Simulation summary

ScZr$_2$NbC$_4$ (space group I4/mmm, No. 139) by r2SCAN, harmonic, at constant volume -> harmonic heat capacity at 298 K by r2SCAN 148.0 J/(mol K)
Li$_2$PbGeS$_4$ (space group P4$_1$22, No. 91) by r2SCAN, harmonic, at constant volume -> harmonic heat capacity at 298 K by r2SCAN 184.8 J/(mol K)
ordered Zr$_{0.5}$Ti$_{0.5}$B$_2$ (space group P6/mmm, No. 191) by r2SCAN, harmonic, at constant volume -> harmonic heat capacity at 298 K by r2SCAN 45.6 J/(mol K)
ThB2C (space group Pmma) by r2SCAN, harmonic, at constant volume -> harmonic heat capacity at 298 K by r2SCAN 66.8 J/(mol K)
NaSr$_3$SbO$_6$ (space group R-3c, No. 167), element: Sb by r2SCAN, harmonic, at constant volume -> harmonic heat capacity at 298 K by r2SCAN 227 J/(mol K)
KCdAs (space group P63/mmc), element: K by r2SCAN, harmonic, at constant volume -> harmonic heat capacity at 298 K by r2SCAN 72.6 J/(mol K)
NbO (niobium monoxide) (space group Pm-3m, No. 221) by r2SCAN, harmonic, at constant volume -> harmonic heat capacity at 298 K by r2SCAN 40.0 J/(mol K); vs measured: heat capacity 9.86 cal/(mol K) (298 K)
Rb2PdP2 (space group Cmcm), element: Rb by r2SCAN+rVV10, harmonic, at constant volume -> harmonic heat capacity at 298 K by r2SCAN 117.0 J/(mol K)
Cs2InGaTe4 (space group I-42m) by r2SCAN, harmonic, at constant volume -> harmonic heat capacity at 298 K by r2SCAN 195.2 J/(mol K)
ZnRu$_2$Se$_4$S (space group Pca2$_1$, No. 29) by r2SCAN, harmonic, at constant volume -> harmonic heat capacity at 298 K by r2SCAN 182.4 J/(mol K)
YCd$_2$In (space group P4/mmm, No. 123) by r2SCAN, harmonic, at constant volume -> harmonic heat capacity at 298 K by r2SCAN 97.6 J/(mol K)
CsRbPtP$_2$ (space group Cmcm, No. 63) by r2SCAN+rVV10, harmonic, at constant volume -> harmonic heat capacity at 298 K by r2SCAN 117.0 J/(mol K)
KNaHgTe2 (space group I-4m2), element: K by r2SCAN, harmonic, at constant volume -> harmonic heat capacity at 298 K by r2SCAN 122.0 J/(mol K)
rocksalt yttrium monotelluride (YTe) (space group Fm-3m, No. 225) by r2SCAN+rVV10, harmonic, at constant volume -> harmonic heat capacity at 298 K by r2SCAN 48.6 J/(mol K)
SrCu2GeS4 (space group I-42m), element: Cu by r2SCAN, harmonic, at constant volume -> harmonic heat capacity at 298 K by r2SCAN 183.2 J/(mol K)
Ba3Ho2O6 (space group R-3c) by r2SCAN, harmonic, at constant volume -> harmonic heat capacity at 298 K by r2SCAN 241 J/(mol K)
Na$_3$AgBr$_4$ (space group Pm-3m, No. 221), element: Ag by r2SCAN+rVV10, harmonic, at constant volume -> harmonic heat capacity at 298 K by r2SCAN 194.4 J/(mol K)
NaCuTe (space group P-6m2, No. 187), element: Na by r2SCAN+rVV10, harmonic, at constant volume -> harmonic heat capacity at 298 K by r2SCAN 72.6 J/(mol K)
Cs2Te (space group Fm-3m) by r2SCAN+rVV10, harmonic, at constant volume -> harmonic heat capacity at 298 K by r2SCAN 74.4 J/(mol K)
CaBeF4 (space group I41/a) by r2SCAN, harmonic, at constant volume -> harmonic heat capacity at 298 K by r2SCAN 114.6 J/(mol K)
Li$_2$ZnGeO$_4$ (lithium zinc germanate) (space group Pc, No. 7), element: Ge by r2SCAN+rVV10, harmonic, at constant volume -> harmonic heat capacity at 298 K by r2SCAN 143.2 J/(mol K)
BeSiN$_2$ (beryllium silicon nitride) (space group P-4m2, No. 115) by r2SCAN, harmonic, at constant volume -> harmonic heat capacity at 298 K by r2SCAN 49.2 J/(mol K)
Y(OH)$_3$ (yttrium hydroxide) (space group P2$_1$, No. 4) by r2SCAN+rVV10, harmonic, at constant volume -> harmonic heat capacity at 298 K by r2SCAN 103.6 J/(mol K)
NaLiCl2 (space group P4/mmm) by r2SCAN+rVV10, harmonic, at constant volume -> harmonic heat capacity at 298 K by r2SCAN 94.0 J/(mol K)